Simulation summary

| crystal | space group | case | functional | remark | result |
|---|---|---|---|---|---|
| NiAs-type aluminum arsenide | P6_3/mmc | -1% equibiaxial strain in (0001) | GGA-PBEsol | - | near-Fermi-level density of states (DOS, window half-width ≈ 0.2 eV) 0.223 states/eV per atom; mean Fermi velocity ⟨vF⟩ 6.241 10⁵ m/s; E(ε) − E(0) 1.324 meV per atom; mean in-plane stress σ∥ (positive = tensile) -1.450 GPa |
| amorphous B2Sr2O5 on InAs | - | - | r2SCAN with hybrid band edges | a learned potential made the glass; this method failed its lab check | electron injection barrier 3.732 eV; hole injection barrier 2.763 eV |
| cubic Ti2ReIn | Fm-3m | (110) surface | r2SCAN meta-GGA | - | work function φ 4.6 eV |
| tungsten replacing nickel at the NiSi0.5Ge0.5(10-1)-on-Si0.5Ge0.5(111) interface | - | incorporated dose: 1.88x10^14 at/cm2 | r2SCAN meta-GGA | a nearly equal site gives another shift; an idealized interface; this method failed its lab check | electron Schottky barrier height 0.40 eV; hole Schottky barrier height 0.20 eV |
| monoclinic Sr2InNbO6 | P2_1/c | conduction-band electrons | HSE06 + spin-orbit coupling | - | thermopower at 600 K for a doping level of 1e+18 cm⁻³ -735 μV/K; thermopower at 600 K for a doping level of 1e+19 cm⁻³ -537 μV/K; thermopower at 600 K for a doping level of 1e+20 cm⁻³ -345 μV/K; thermopower at 600 K for a doping level of 1e+21 cm⁻³ -182 μV/K |
| orthorhombic BiMg2VO6 | Pnma | - | r2SCAN shifted to the HSE06 gap | - | na(589 nm) 2.03; RI at 589 nm (along b) 2.09; n (E ∥ c, λ = 589 nm) 2.08 |
| orthorhombic Ca3MnO4 | Pmmm | - | r2SCAN+U | - | ΔEf -2.9 eV/atom |
| orthorhombic La13Bi11O24Se12 | Amm2 | (611) surface | r2SCAN meta-GGA | - | surface energy σ 0.8 J/m² |
| rhombohedral ordered GeS0.5Te0.5 | R3m | under an applied pressure of 6 GPa | DFT-LDA | without LO-TO splitting | highest-frequency Γ mode without LO–TO splitting 204 cm^-1 |
| tetragonal Y2Zr2O5S2 | I4/mmm | - | r2SCAN meta-GGA | - | compression modulus 138 GPa |
| monoclinic Zn(NH3)2Se4 | P2_1 | hole carriers | r2SCAN + spin-orbit coupling | The undoped crystal's own electrons and holes change the coefficient by 10 μV/K or more up to 10¹⁸ per cm³ at 900 K, and the second set's often at heavier doping and lower temperature too. Those values hang on the gap, and on giving electrons and holes the same relaxation time. r2SCAN usually makes a gap too narrow. HSE06 gives these bands a gap of 1.80 eV | thermopower at 900 K for a doping level of 1e+18 cm⁻³ 619 μV/K; thermopower at 900 K for a doping level of 1e+19 cm⁻³ 553 μV/K; thermopower at 900 K for a doping level of 1e+20 cm⁻³ 357 μV/K; thermopower at 900 K for a doping level of 1e+21 cm⁻³ 161 μV/K |
| trigonal MgSb4Se7 | P-3m1 | - | r2SCAN+rVV10 | - | average volume per atom 26 Å³ per atom |
| monoclinic AuAsTe | Cm | - | r2SCAN+rVV10 | - | CIE 1976 lightness 80; color coordinate a* 3; CIELAB b* 1; chroma in the CIE L*a*b* colour space 3 |
| trigonal NiAuSb2 | P-3m1 | - | r2SCAN meta-GGA | - | unscreened plasma energy of the conduction electrons 5.97 eV; smallest principal Drude plasma energy ħω_p 5.03 eV; position of the lowest plasmon resonance 15.43 eV; Q_LSP (−ε′/ε″) at 633 nm 0.48; solar absorptance αs (opaque) 32 %; visible light transmittance of a 10 nm film 20 % |
| Fddd SrN6(011) on top of F-43m InP(110) | - | - | r2SCAN+rVV10 | - | work of interfacial separation 0.62 J/m²; shortest nearest-neighbour distance across the interface 2.35 Å; dipole-induced potential shift at the interface -0.45 eV |
| Fm-3m Pt(110) on top of I-42m Ag2BaGeS4(100) | - | - | r2SCAN+rVV10 | this method failed a lab check: work of separation | work of interfacial separation 1.71 J/m² |
| monoclinic Sr4O3F2 | C2/m | - | r2SCAN meta-GGA | - | convex hull distance ΔE_hull 81 meV per atom; cohesive energy 5.26 eV/atom; volumetric mass density 4.25 g/cc |
| tetragonal TaRh2Al | P4/mmm | in the WRh2Al lattice | HSE06 hybrid DFT | - | calculated E_gap 0.0 eV |
| triclinic SrAsP2 | P-1 | - | HSE06 hybrid DFT | - | average volume per atom 24 Å³ per atom |
| orthorhombic Hf2Rh5P | Pbam | - | r2SCAN meta-GGA | - | real dielectric function ε1(633 nm) 12; ε2 at 633 nm 25 |
| monoclinic Ag2Ta2Se5 | P2_1/m | - | r2SCAN+rVV10 | - | average volume per atom 23 Å³ per atom |
| rhombohedral ordered Sr0.5Ca0.5SO4 | R-3 | +1.6% uniaxial strain parallel to [0001] | LAK | - | electron effective mass m* 0.48 m0 |
| orthorhombic Pb2MgSe2Te | Immm | - | r2SCAN meta-GGA | - | lowest ω_opt(Γ) (< 0 if imaginary) 19.63 cm^-1 |
| triclinic C12H11N5O6S | P-1 | - | r2SCAN+rVV10 | - | main component Vzz of the EFG tensor at S 4.85 ×10²¹ V/m²; (Vxx − Vyy)/Vzz at the S site 0.46; magnitude of CQ(S) 8.14 MHz; highest ν_NQR(S) 4.21 MHz |